Computed values

| Formula | Symmetry | Case | Functional | Mean density of states in a window of roughly ±0.2 eV centred on E_F [states/eV per atom] |
|---|---|---|---|---|
| YScIrZn | - | (110) thin film, thickness of about 10 Å, with substitution of the outermost Sc by Zr | BEEF-vdW | 0.738 |
| trigonal Y₂ZrN₃ | P3̄m1 | - | r2SCAN+D3(BJ) | 0.182 |